Simulation summary

ScSiSe3 in R-3 by r2SCAN+rVV10 → principal EFG component Vzz at the Sc site -0.96 ×10²¹ V/m², asymmetry parameter of the electric field gradient at Sc 0.00, Sc quadrupolar coupling magnitude 5.08 MHz, highest nuclear quadrupole resonance frequency of scandium 1.09 MHz, principal EFG component Vzz at the Si site -3.61 ×10²¹ V/m², asymmetry parameter of the electric field gradient at Si 0.00
triclinic C10H13NaO9 in P-1, triclinic by r2SCAN+rVV10 → principal EFG component Vzz at the Na site -0.90 ×10²¹ V/m², asymmetry parameter of the electric field gradient at Na 0.92, Na quadrupolar coupling magnitude 2.26 MHz, highest nuclear quadrupole resonance frequency of sodium 1.28 MHz
monoclinic CsBSe3 in P21/c, monoclinic by r2SCAN+rVV10 → principal EFG component Vzz at the Cs site 5.75 ×10²¹ V/m², asymmetry parameter of the electric field gradient at Cs 0.61, Cs quadrupolar coupling magnitude 0.477 MHz, highest nuclear quadrupole resonance frequency of cesium 0.098 MHz, principal EFG component Vzz at the B site -0.32 ×10²¹ V/m², asymmetry parameter of the electric field gradient at B 0.07
tetragonal Zn2GeO4 (zinc germanate) in P4122, tetragonal by DFT (r2SCAN) → principal EFG component Vzz at the Ge site 1.26 ×10²¹ V/m², asymmetry parameter of the electric field gradient at Ge 0.52, Ge quadrupolar coupling magnitude 5.99 MHz, highest nuclear quadrupole resonance frequency of germanium 0.975 MHz
trigonal PtNaIO6 in P-31c, trigonal by DFT (r2SCAN) → principal EFG component Vzz at the Na site -0.51 ×10²¹ V/m², asymmetry parameter of the electric field gradient at Na 0.00, Na quadrupolar coupling magnitude 1.29 MHz, highest nuclear quadrupole resonance frequency of sodium 0.646 MHz, principal EFG component Vzz at the I site 8.50 ×10²¹ V/m², asymmetry parameter of the electric field gradient at I 0.00
cubic Cu5Gd in F-43m, cubic by DFT (r2SCAN) → principal EFG component Vzz at the Gd site -0.16 ×10²¹ V/m², asymmetry parameter of the electric field gradient at Gd 0.00, Gd quadrupolar coupling magnitude 4.91 MHz, highest nuclear quadrupole resonance frequency of gadolinium 2.45 MHz
triclinic C8H9NO6 in P-1, triclinic by r2SCAN+rVV10 → principal EFG component Vzz at the N site -3.17 ×10²¹ V/m², asymmetry parameter of the electric field gradient at N 0.87, N quadrupolar coupling magnitude 1.56 MHz, highest nuclear quadrupole resonance frequency of nitrogen 1.52 MHz
tetragonal SrCs2H4 in I4/mmm, tetragonal by r2SCAN+rVV10 → principal EFG component Vzz at the Cs site -2.84 ×10²¹ V/m², asymmetry parameter of the electric field gradient at Cs 0.00, Cs quadrupolar coupling magnitude 0.235 MHz, highest nuclear quadrupole resonance frequency of cesium 0.050 MHz, principal EFG component Vzz at the Sr site 0.23 ×10²¹ V/m², asymmetry parameter of the electric field gradient at Sr 0.00
monoclinic In3Ni2Mg2 in C2/m, monoclinic by DFT (r2SCAN) → principal EFG component Vzz at the Mg site -1.31 ×10²¹ V/m², asymmetry parameter of the electric field gradient at Mg 0.25, Mg quadrupolar coupling magnitude 6.31 MHz, highest nuclear quadrupole resonance frequency of magnesium 1.87 MHz, principal EFG component Vzz at the Ni site -1.78 ×10²¹ V/m², asymmetry parameter of the electric field gradient at Ni 0.08
tetragonal RuScYSi2 in I-4m2, tetragonal by DFT (r2SCAN) → principal EFG component Vzz at the Y site -1.97 ×10²¹ V/m², asymmetry parameter of the electric field gradient at Y 0.00, principal EFG component Vzz at the Sc site 2.05 ×10²¹ V/m², asymmetry parameter of the electric field gradient at Sc 0.00, Sc quadrupolar coupling magnitude 10.9 MHz, highest nuclear quadrupole resonance frequency of scandium 2.34 MHz
trigonal Mn2KCs3Cl8 in P-3m1, trigonal by r2SCAN+U+rVV10 → principal EFG component Vzz at the K site -1.63 ×10²¹ V/m², asymmetry parameter of the electric field gradient at K 0.00, K quadrupolar coupling magnitude 2.38 MHz, highest nuclear quadrupole resonance frequency of potassium 1.19 MHz, principal EFG component Vzz at the Mn site -3.58 ×10²¹ V/m², asymmetry parameter of the electric field gradient at Mn 0.00
SrMnZrN3 in P21/m by DFT (r2SCAN) → principal EFG component Vzz at the Sr site -6.80 ×10²¹ V/m², asymmetry parameter of the electric field gradient at Sr 0.58, Sr quadrupolar coupling magnitude 50.1 MHz, highest nuclear quadrupole resonance frequency of strontium 8.12 MHz, principal EFG component Vzz at the Mn site 6.22 ×10²¹ V/m², asymmetry parameter of the electric field gradient at Mn 0.08
tetragonal CdTl2RbBr5 in I4/mcm, tetragonal by r2SCAN+rVV10 → principal EFG component Vzz at the Rb site -0.019 ×10²¹ V/m², asymmetry parameter of the electric field gradient at Rb 0.00, Rb quadrupolar coupling magnitude 0.062 MHz, highest nuclear quadrupole resonance frequency of rubidium 0.031 MHz, principal EFG component Vzz at the Tl site -9.35 ×10²¹ V/m², asymmetry parameter of the electric field gradient at Tl 0.38
CaSc2Ni9 in R-3m by DFT (r2SCAN) → principal EFG component Vzz at the Ca site 2.36 ×10²¹ V/m², asymmetry parameter of the electric field gradient at Ca 0.00, Ca quadrupolar coupling magnitude 2.32 MHz, highest nuclear quadrupole resonance frequency of calcium 0.498 MHz, principal EFG component Vzz at the Sc site 0.85 ×10²¹ V/m², asymmetry parameter of the electric field gradient at Sc 0.00
SrAu6Zn in P4/mmm by DFT (r2SCAN) → principal EFG component Vzz at the Sr site 5.08 ×10²¹ V/m², asymmetry parameter of the electric field gradient at Sr 0.00, Sr quadrupolar coupling magnitude 37.5 MHz, highest nuclear quadrupole resonance frequency of strontium 6.24 MHz, principal EFG component Vzz at the Zn site -2.52 ×10²¹ V/m², asymmetry parameter of the electric field gradient at Zn 0.00
triclinic C10H10Br6CuN2 in P-1, triclinic by r2SCAN+rVV10 → principal EFG component Vzz at the Cu site -13.4 ×10²¹ V/m², asymmetry parameter of the electric field gradient at Cu 0.07, Cu quadrupolar coupling magnitude 71.2 MHz, highest nuclear quadrupole resonance frequency of copper 35.6 MHz
monoclinic GaSrBa3 in C2/m, monoclinic by DFT (r2SCAN) → principal EFG component Vzz at the Sr site -3.35 ×10²¹ V/m², asymmetry parameter of the electric field gradient at Sr 0.96, Sr quadrupolar coupling magnitude 24.7 MHz, highest nuclear quadrupole resonance frequency of strontium 3.79 MHz, principal EFG component Vzz at the Ga site -3.26 ×10²¹ V/m², asymmetry parameter of the electric field gradient at Ga 0.28
MnSnWO6 in P-31c by r2SCAN+U → principal EFG component Vzz at the W site 12.8 ×10²¹ V/m², asymmetry parameter of the electric field gradient at W 0.00, principal EFG component Vzz at the O site -4.25 ×10²¹ V/m², asymmetry parameter of the electric field gradient at O 0.68, O quadrupolar coupling magnitude 2.63 MHz, highest nuclear quadrupole resonance frequency of oxygen 0.734 MHz
hexagonal Ga3IrY3Ge2 in P-62m, hexagonal by DFT (r2SCAN) → principal EFG component Vzz at the Ge site -11.6 ×10²¹ V/m², asymmetry parameter of the electric field gradient at Ge 0.00, Ge quadrupolar coupling magnitude 55.1 MHz, highest nuclear quadrupole resonance frequency of germanium 9.19 MHz
monoclinic W2Sc4Si3C3 in C2/c, monoclinic by DFT (r2SCAN) → principal EFG component Vzz at the W site 4.29 ×10²¹ V/m², asymmetry parameter of the electric field gradient at W 0.30
tetragonal Ga4Ni5V in P4/mmm, tetragonal by DFT (r2SCAN) → principal EFG component Vzz at the V site 1.60 ×10²¹ V/m², asymmetry parameter of the electric field gradient at V 0.00, V quadrupolar coupling magnitude 2.02 MHz, highest nuclear quadrupole resonance frequency of vanadium 0.432 MHz
monoclinic Zn2Ag5Sr5 in C2/m, monoclinic by DFT (r2SCAN) → principal EFG component Vzz at the Zn site 4.81 ×10²¹ V/m², asymmetry parameter of the electric field gradient at Zn 0.13, Zn quadrupolar coupling magnitude 14.2 MHz, highest nuclear quadrupole resonance frequency of zinc 4.24 MHz
hexagonal V2CSe in P63/mmc, hexagonal by DFT (r2SCAN) → principal EFG component Vzz at the Se site 5.32 ×10²¹ V/m², asymmetry parameter of the electric field gradient at Se 0.00
Ta4VSi3 in I4/mcm by DFT (r2SCAN) → principal EFG component Vzz at the Ta site 5.98 ×10²¹ V/m², asymmetry parameter of the electric field gradient at Ta 0.20, Ta quadrupolar coupling magnitude 458 MHz, highest nuclear quadrupole resonance frequency of tantalum 97.8 MHz, principal EFG component Vzz at the V site -5.66 ×10²¹ V/m², asymmetry parameter of the electric field gradient at V 0.00